Within r²SCAN shifted to the HSE06 gap + SOC, PbS3O10 (space group Pbcn) is found to have a refractive index extrapolated to infinite wavelength of 1.72, an ion-clamped dielectric constant of 2.94, a real part of the complex refractive index at 589 nm of 1.74, a zero-frequency electronic birefringence Δn(0) of 0.004, a refractive-index anisotropy at 589 nm of 0.004 and an Abbe coefficient of 50.